Calculated properties

[r2SCAN+rVV10] orthorhombic Ba₂HfAs₃ [Cmcm]: states at the Fermi level = 0.17 per eV per atom